DFT results

CdBe4S2Se3 (space group Imm2) by DFT (PBEsol) → heat of formation -0.81 eV per atom
rhombohedral N2O6Zn (space group R3, rhombohedral) by r²SCAN+rVV10 shifted to the HSE06 gap → long-wavelength refractive index 1.76, electronic part of the relative permittivity (εel) 3.10, index of refraction at 589 nm 1.79, Δn (long-wavelength limit) 0.389, birefringence value (Δn) at λ = 589 nm 0.421, Vd 32
monoclinic Cl8Rb3Tl4 (space group C2/m, monoclinic) by r²SCAN+rVV10 → volume per atom 35.2 Å³/atom
monoclinic Ba6Cl4O12Te4 (space group C2/m, monoclinic) by DFT (r2SCAN) → Ba 5p orbital occupancy per atom 5.9, barycentre of the filled part of the Ba 5p band referenced to the valence band edge Ev -10.60 eV, Te 5s orbital occupancy per atom 1.3, barycentre of the filled part of the Te 5s band referenced to the valence band edge Ev -8.09 eV, Te 5p orbital occupancy per atom 2.0, barycentre of the filled part of the Te 5p band referenced to the valence band edge Ev -3.85 eV